compound & space group & method & sizes of the largest moments within atomic spheres (Cu) [μB] \\
\hline
C16H16CuN4O8 & P-1 & HSE06 & 0.77 \\